Simulation summary

DFT-PBEsol run on SnPb₂Se₃ [P3̄m1, #164] finished: conventional cell volume (Z = 1) = 165.5 Å³, volume per atom = 27.59 Å³
r²SCANh run on Zn₁₅HgO₁₆ [Cm, #8] finished: unit cell volume = 769.9 Å³, number of formula units Z = 2
DFT-r2SCAN run on Ga₃CuCa [I4mm, #107] finished: unit-cell volume = 183.1 Å³, number of atoms in the cell = 10, volume per atom = 18.31 Å³
DFT (LDA) run on Ni₂PdFe [R3m, #160] finished: cell volume V (hexagonal axes) = 137.4 Å³, number of formula units Z = 3
DFT-r2SCAN run on Zn₂CdMg₂Te₅ [Imm2, #44] finished: volume of the conventional unit cell = 639.0 Å³, number of atoms in the cell = 20
HSEsol run on SrSn3S4 [R-3m] finished: unit cell volume (hexagonal axes) = 593.5 Å³, number of atoms in the cell = 24
MACE-MPA-0 (machine-learned potential) run on MnRb₃F₆ [I4/mmm, #139] finished: volume of the unit cell (20 atoms) = 409.3 Å³
DFT-PBE run on Ga₃InN₄ [P3m1, #156] finished: cell volume = 102.4 Å³, number of formula units Z = 1
r²SCAN+D3(BJ) run on tin monophosphide [Cmc2₁, #36] finished: conventional cell volume (48 atoms) = 1264 Å³
DFT-HSE06 run on TaTl₂KO₄ [Cm, #8] finished: volume of the conventional unit cell = 354.9 Å³, number of atoms in the cell = 16
DFT-r2SCAN run on Pt₇LaBa [R3̄m, #166] finished: cell volume V (hexagonal axes) = 1056 Å³, number of atoms in the cell = 54
r²SCAN+D3(BJ) run on ZnY₂Si [C2/m, #12] finished: cell volume (Z = 2) = 171.8 Å³
r²SCAN+rVV10 run on RaHfS3 [P63/mmc] finished: unit cell volume = 257.9 Å³, number of atoms in the cell = 10
r²SCAN-L run on TlSrO₆I [P312, #149] finished: conventional cell volume = 138.8 Å³, number of atoms in the cell = 9
MEAM (force field) run on lead [Fm3̄m, #225] finished: cell volume V = 121.3 Å³, number of atoms in the cell = 4
DFT-HSE06 run on ZnCd₄SSe₄ [R3m, #160] finished: volume of the conventional unit cell (hexagonal axes) = 812.5 Å³, number of formula units Z = 3
PET-OMat-S (machine-learned potential) run on Na2Te [Fm-3m] finished: unit cell volume = 394.7 Å³, number of formula units Z = 4
PET-OMat-S (machine-learned potential) run on CuMgO₂ [R3̄m, #166] finished: cell volume V (hexagonal axes) = 116.4 Å³, number of formula units Z = 3
DFT-r2SCAN run on SnTi₁₁O₂₄ [P3̄1m, #162] finished: unit cell volume (36 atoms) = 375.5 Å³, volume per atom = 10.43 Å³
DFT-PBEsol run on Ru₃Ta [Pm3̄m, #221] finished: conventional cell volume (Z = 1) = 57.28 Å³, volume per atom = 14.32 Å³
r²SCAN+rVV10 run on BiMgCa [P4/nmm, #129] finished: conventional cell volume (Z = 2) = 170.4 Å³
r²SCAN+U+rVV10 run on FeC₆O₄Cl₂·3H₂O [C2/c, #15] finished: unit-cell volume = 922.2 Å³, number of formula units Z = 4, volume per atom = 10.48 Å³
DFT-r2SCAN run on Ge5TeS9 [P-4] finished: cell volume = 1530 Å³, number of formula units Z = 4, volume per atom = 25.50 Å³
Stillinger-Weber (force field) run on Zn₄HgSe₃Te₂ [C2, #5] finished: volume of the conventional unit cell = 519.3 Å³, number of formula units Z = 2